DFT results

HSE06 with spin-orbit coupling where it matters, at 300 K predicts that Zn₃BeTe₄ (P4̄3m) has a density-of-states mass of the holes in HSE06 of 0.77 mₑ.